Simulation summary

Task: estimate the r2SCAN result for VTaGe (I4/mmm, tetragonal).
Answer: ΔE_f -0.15 eV per atom

Task: estimate the r2SCAN result for Ca6N3ICl2 (P-3m1).
Answer: CBM effective mass 0.63 m_e

Task: estimate the HSE06 result for C₆H₁₀Br₄FeN₂ (P2₁/m, monoclinic).
Answer: theoretical direct band gap 0.89 eV

Task: estimate the PET-OMAD-S (machine-learned potential) result for Zr₃S₂Se₂Te₂ (P3̄m1, trigonal) (P-3m1 order with 0% unlike pairs) (remark: doubtful: it includes the strain energy of another functional's geometry).
Answer: total energy minus that of the P3m1 configuration in which 33% of pairs are unlike -4.539 meV per atom